DFT results

| formula | symmetry | system | expt. | theory | remark | result |
|---|---|---|---|---|---|---|
| orthorhombic LaPd | Pnma, No. 62 | - | - | r2SCAN meta-GGA | - | hull distance 0.0 meV per atom; E_coh 4.86 eV atom⁻¹; electronic DOS g(EF) 0.64 per eV per atom; unrenormalized Sommerfeld coefficient γ0 3.00 mJ/(mol K²); ρ 7.98 g/cm³ |
| Mg2Au2Al | P4/mbm | - | - | r2SCAN meta-GGA | - | hull distance 93 meV per atom; E_coh 3.24 eV atom⁻¹; electronic DOS g(EF) 0.32 per eV per atom; unrenormalized Sommerfeld coefficient γ0 3.80 mJ/(mol K²); ρ 8.40 g/cm³; ΔEf with SOC -0.480 eV atom⁻¹ |
| DyMgSn | I4/mmm | - | - | r2SCAN meta-GGA | - | heat capacity Cv at 50 K 28.2 J/(mol K); heat capacity Cv at 100 K 53.4 J/(mol K); heat capacity Cv at 200 K 68.1 J/(mol K); heat capacity Cv at 298 K 71.7 J/(mol K); heat capacity Cv at 600 K 74.1 J/(mol K); heat capacity Cv at 1000 K 74.4 J/(mol K) |
| tetragonal LaMnCuGe2 | I-4m2, No. 119 | - | - | r2SCAN meta-GGA | - | hull distance 20 meV per atom; E_coh 4.37 eV atom⁻¹; electronic DOS g(EF) 0.39 per eV per atom; unrenormalized Sommerfeld coefficient γ0 4.60 mJ/(mol K²); ρ 7.06 g/cm³ |
| CaMn2Bi2 | P-3m1 | - | - | r2SCAN+rVV10 | - | S_vib at 50 K 37.5 J/(mol K); S_vib at 100 K 90.5 J/(mol K); S_vib at 200 K 165.5 J/(mol K); S_vib at 298 K 212.5 J/(mol K); S_vib at 600 K 298.5 J/(mol K); S_vib at 1000 K 361.5 J/(mol K) |
| orthorhombic Mn5Pd6Ag | Immm, No. 71 | - | - | r2SCAN meta-GGA | - | hull distance 2 meV per atom; E_coh 4.12 eV atom⁻¹; electronic DOS g(EF) 0.18 per eV per atom; unrenormalized Sommerfeld coefficient γ0 5.0 mJ/(mol K²); ρ 9.44 g/cm³ |
| Zr2Cr3Si4 | P21/c | - | - | r2SCAN meta-GGA | - | hull distance 2 meV per atom; E_coh 5.06 eV atom⁻¹; electronic DOS g(EF) 0.32 per eV per atom; unrenormalized Sommerfeld coefficient γ0 6.84 mJ/(mol K²); ρ 5.74 g/cm³ |
| rhombohedral RbPu3I8 | R-3m, No. 166 | - | - | r2SCAN+rVV10 | - | hull distance 43 meV per atom; E_coh 3.41 eV atom⁻¹; electronic DOS g(EF) 1.15 per eV per atom; unrenormalized Sommerfeld coefficient γ0 32.5 mJ/(mol K²); ρ 5.60 g/cm³; ΔEf with SOC -1.368 eV atom⁻¹ |
| rhombohedral NiBr2 | R-3m, No. 166 | - | heat capacity = 75.4 J/(mol K) (298.15 K) | r2SCAN+U+rVV10 | - | heat capacity Cv at 50 K 26.1 J/(mol K); heat capacity Cv at 100 K 53.4 J/(mol K); heat capacity Cv at 200 K 68.1 J/(mol K); heat capacity Cv at 298 K 71.7 J/(mol K); heat capacity Cv at 600 K 74.1 J/(mol K); heat capacity Cv at 1000 K 74.4 J/(mol K) |
| monoclinic Na3Mn2TiS6 | C2/m, No. 12 | - | - | r2SCAN meta-GGA | - | hull distance 11 meV per atom; E_coh 3.99 eV atom⁻¹; electronic DOS g(EF) 0.20 per eV per atom; unrenormalized Sommerfeld coefficient γ0 5.8 mJ/(mol K²); ρ 3.10 g/cm³ |
| tetragonal Co2AlB2 | P4/mbm, No. 127 | - | - | r2SCAN meta-GGA | - | hull distance 89 meV per atom; E_coh 5.33 eV atom⁻¹; electronic DOS g(EF) 0.33 per eV per atom; unrenormalized Sommerfeld coefficient γ0 3.85 mJ/(mol K²); ρ 6.43 g/cm³ |
| Sr4Ag5Zn2 | P2/m | - | - | r2SCAN meta-GGA | - | hull distance 52 meV per atom; E_coh 2.45 eV atom⁻¹; electronic DOS g(EF) 0.47 per eV per atom; unrenormalized Sommerfeld coefficient γ0 12.2 mJ/(mol K²); ρ 5.73 g/cm³ |
| tetragonal LaAlGe | I41md, No. 109 | - | - | r2SCAN meta-GGA | - | S_vib at 50 K 10.2 J/(mol K); S_vib at 100 K 34.8 J/(mol K); S_vib at 200 K 74.4 J/(mol K); S_vib at 298 K 101.1 J/(mol K); S_vib at 600 K 151.5 J/(mol K); S_vib at 1000 K 189.3 J/(mol K) |
| orthorhombic MgBe2Se3 | Cmc21, No. 36 | - | - | r2SCAN, harmonic, at constant volume | - | harmonic phonon specific heat Cph at 298 K using the r2SCAN functional 126.6 J/(mol K) |
| beta-Cr2N | P-31m, No. 162 | +2% uniaxial strain parallel to [1-100] | - | PBEsol+DMFT | - | γel 12.312 mJ/(mol K²) |
| tetragonal BiCrSbO6 | P42nm, No. 102 | - | - | r2SCAN+U | - | heat capacity Cv at 50 K 24.3 J/(mol K); heat capacity Cv at 100 K 68.4 J/(mol K); heat capacity Cv at 200 K 136.8 J/(mol K); heat capacity Cv at 298 K 173.7 J/(mol K); heat capacity Cv at 600 K 208.8 J/(mol K); heat capacity Cv at 1000 K 218.7 J/(mol K) |
| monoclinic La2PtZnIn | P21/m, No. 11 | - | - | r2SCAN meta-GGA | - | hull distance 54 meV per atom; E_coh 4.30 eV atom⁻¹; electronic DOS g(EF) 0.56 per eV per atom; unrenormalized Sommerfeld coefficient γ0 6.60 mJ/(mol K²); ρ 8.33 g/cm³; ΔEf with SOC -0.807 eV atom⁻¹ |
| cubic Sr4Ti3TaO12 | Im-3m, No. 229 | - | - | r2SCAN+U | - | hull distance 3 meV per atom; electronic DOS g(EF) 0.15 per eV per atom; unrenormalized Sommerfeld coefficient γ0 7.2 mJ/(mol K²); ρ 5.85 g/cm³; ΔEf with SOC -3.427 eV atom⁻¹ |
| cubic Y3ScP4 | Pm-3m, No. 221 | - | - | PET-OMAD-S (machine-learned potential) | - | average linear thermal expansion coefficient at 300 K 5.803 10⁻⁶/K; Grüneisen constant γ at 300 K 0.895; Cp at 300 K 182.88 J/(mol K); absolute entropy at 298.15 K 221.04 J/(mol K) |
| orthorhombic SrMg6Zn6 | Immm, No. 71 | - | - | r2SCAN meta-GGA | - | hull distance 11 meV per atom; E_coh 1.75 eV atom⁻¹; electronic DOS g(EF) 0.31 per eV per atom; unrenormalized Sommerfeld coefficient γ0 9.5 mJ/(mol K²); ρ 4.18 g/cm³ |
| tetragonal Na5Tb4Si4O16F | I-4, No. 82 | - | - | r2SCAN meta-GGA | - | S_vib at 50 K 39 J/(mol K); S_vib at 100 K 159 J/(mol K); S_vib at 200 K 408 J/(mol K); S_vib at 298 K 609 J/(mol K); S_vib at 600 K 1044 J/(mol K); S_vib at 1000 K 1404 J/(mol K) |
| tetragonal Co2PdNi2 | I4/mmm, No. 139 | (001)-oriented surface, 8.8 Å thick layer | - | PBEsol+DMFT | - | γel 236.90 mJ/(mol K²) |
| rhombohedral BaMg2Zn | R3m, No. 160 | - | - | r2SCAN meta-GGA | - | hull distance 64 meV per atom; E_coh 1.81 eV atom⁻¹; electronic DOS g(EF) 0.62 per eV per atom; unrenormalized Sommerfeld coefficient γ0 5.80 mJ/(mol K²); ρ 3.33 g/cm³ |
| tetragonal DyCo2Ge2 | I4/mmm, No. 139 | - | - | r2SCAN meta-GGA | - | S_vib at 50 K 14.5 J/(mol K); S_vib at 100 K 50.5 J/(mol K); S_vib at 200 K 114.0 J/(mol K); S_vib at 298 K 158.5 J/(mol K); S_vib at 600 K 242.0 J/(mol K); S_vib at 1000 K 305.0 J/(mol K) |
| orthorhombic NbPt2Cu | Pmmn, No. 59 | - | - | r2SCAN meta-GGA | - | hull distance 0.0 meV per atom; E_coh 6.03 eV atom⁻¹; electronic DOS g(EF) 0.42 per eV per atom; unrenormalized Sommerfeld coefficient γ0 4.00 mJ/(mol K²); ρ 15.27 g/cm³; ΔEf with SOC -0.593 eV atom⁻¹ |
| trigonal Ti6ON | P-31c, No. 163 | - | - | r2SCAN meta-GGA | - | hull distance 17 meV per atom; E_coh 5.77 eV atom⁻¹; electronic DOS g(EF) 0.48 per eV per atom; unrenormalized Sommerfeld coefficient γ0 9.04 mJ/(mol K²); ρ 4.84 g/cm³ |
| Sr4Ti3IrO12 | P4/m | - | - | r2SCAN meta-GGA | - | S_vib at 50 K 26 J/(mol K); S_vib at 100 K 110 J/(mol K); S_vib at 200 K 286 J/(mol K); S_vib at 298 K 432 J/(mol K); S_vib at 600 K 740 J/(mol K); S_vib at 1000 K 984 J/(mol K) |
| monoclinic Zr3FeGe3 | C2/m, No. 12 | - | - | r2SCAN meta-GGA | - | hull distance 27 meV per atom; E_coh 5.50 eV atom⁻¹; electronic DOS g(EF) 0.39 per eV per atom; unrenormalized Sommerfeld coefficient γ0 6.44 mJ/(mol K²); ρ 7.33 g/cm³ |
| HgCd3Te4 | I-42m | - | - | r2SCAN+rVV10 | - | S_vib at 50 K 96.0 J/(mol K); S_vib at 100 K 192.8 J/(mol K); S_vib at 200 K 317.6 J/(mol K); S_vib at 298 K 394.4 J/(mol K); S_vib at 600 K 532.0 J/(mol K); S_vib at 1000 K 633.6 J/(mol K) |
| orthorhombic Co5Pt | Cmmm, No. 65 | - | - | r2SCAN meta-GGA | - | hull distance 37 meV per atom; E_coh 4.93 eV atom⁻¹; electronic DOS g(EF) 0.68 per eV per atom; unrenormalized Sommerfeld coefficient γ0 9.60 mJ/(mol K²); ρ 11.54 g/cm³; ΔEf with SOC -0.040 eV atom⁻¹ |
| a-Ge0.15Te0.85 | - | - | - | r2SCAN+rVV10 | a learned potential made the glass | vibrational entropy S_vib at 300 K 6.01 k_B per atom; zero-point vibrational energy 17.9 meV per atom |
| hexagonal Mg4NiIrIn2 | P-6m2, No. 187 | - | - | r2SCAN meta-GGA | - | hull distance 18 meV per atom; E_coh 3.19 eV atom⁻¹; electronic DOS g(EF) 0.53 per eV per atom; unrenormalized Sommerfeld coefficient γ0 10.08 mJ/(mol K²); ρ 6.35 g/cm³; ΔEf with SOC -0.263 eV atom⁻¹ |